formula & case & theory & surface ionisation potential of the most stable crystal face from one-shot GW [eV] & electron affinity χ of the lowest-energy surface from G_0W_0 [eV] \\
\hline
two-layer pseudowollastonite (CaSiO$_3$) & (10-1) facet & band alignment in G0W0 (on r2SCAN's bands) & 9.68 & 1.71 \\